Calculated properties

GGA-PBEsol predicts that CdAgKS2 [P2/c] has a volume of the conventional unit cell of 255.0 Å³ and a number of formula units Z of 2.

r²SCAN gives VCsB2O6 [Pmn2_1] a volume of the conventional unit cell of 289.6 Å³ and a number of atoms in the cell of 20.

PET-MAD-S 1.6 (machine-learned potential) predicts that Bi2Au3K2Fr [R-3m] has a volume of the conventional unit cell (hexagonal axes) of 822.5 Å³ and a number of formula units Z of 3.

rSCAN gives Ru2SrBaO6 [Imm2] a volume of the conventional unit cell of 251.1 Å³ and a number of formula units Z of 2.

r²SCAN gives In2LiN2 [P6_3/mmc] a volume of the conventional unit cell (Z = 4) of 285.2 Å³.

PET-OMAD-S (machine-learned potential) predicts that ScHf2N [R3m] has a volume of the conventional unit cell (hexagonal axes) of 206.1 Å³ and a number of formula units Z of 3.

PET-OMat-S (machine-learned potential) predicts that HfN (hafnium nitride) [P6_3/mmc] has a volume of the conventional unit cell of 46.86 Å³ and a number of formula units Z of 2.

r²SCAN predicts that Be2SrAs2 [P-3m1] has a volume of the conventional unit cell (Z = 1) of 95.60 Å³.

SCAN+rVV10 predicts that RuSr2N2 [I4/mmm] has a volume of the conventional unit cell of 190.3 Å³ and a number of formula units Z of 2.

MACE-MPA-0 (machine-learned potential) predicts that AlB2-type Ni2Th has a volume of the conventional unit cell of 54.98 Å³ and a number of formula units Z of 1.

LAK gives NaSb [P2_1/c] a volume of the conventional unit cell (Z = 8) of 493.8 Å³.

r²SCAN gives K2O [P21/c] a volume of the conventional unit cell of 266.0 Å³ and a number of formula units Z of 4.

r²SCAN+rVV10 predicts that BaGa4Se7 (BGSe) [Pc] has a volume of the conventional unit cell (24 atoms) of 628.6 Å³.

MACE-MPA-0 (machine-learned potential) predicts that B20 manganese monosilicide has a volume of the conventional unit cell of 94.12 Å³, a number of atoms in the cell of 8 and a volume per atom of 11.77 Å³.

GGA-PBE predicts that Li2OsPtB2 [Fdd2] has a volume of the conventional unit cell (Z = 8) of 609.1 Å³.

r²SCAN+rVV10 predicts that PbTc3Mo5W10Sb [Amm2] has a volume of the conventional unit cell of 666.0 Å³, a number of formula units Z of 2 and a volume per atom of 16.65 Å³.

GFN1-xTB (tight binding) gives Ga2Al5As5Bi2 [R3m] a volume of the conventional unit cell (hexagonal axes, Z = 3) of 1078 Å³ and a volume per atom of 25.66 Å³.

r²SCAN predicts that WHf11Sc12N24 [P-6m2] has a volume of the conventional unit cell of 543.8 Å³, a number of formula units Z of 1 and a volume per atom of 11.33 Å³.

r²SCAN predicts that PbCu2SiS4 [P31] has a volume of the conventional unit cell (Z = 3) of 480.0 Å³.

HSE predicts that ZnMgSi2Sb2P2 [C2] has a volume of the conventional unit cell of 383.9 Å³ and a number of formula units Z of 2.

GGA-PBE predicts that K2Zr3H14 [R-3m] has a volume of the conventional unit cell (hexagonal axes, 57 atoms) of 692.6 Å³.

r²SCAN predicts that Au2CsSb [R-3m] has a volume of the conventional unit cell (hexagonal axes) of 1050 Å³ and a number of atoms in the cell of 24.

optB86b-vdW gives AlGaPSe [R3m] a volume of the conventional unit cell (hexagonal axes, 24 atoms) of 546.2 Å³.

r²SCAN predicts that La9B3C6I5 [Pmmn] has a volume of the conventional unit cell of 1121 Å³ and a number of formula units Z of 2.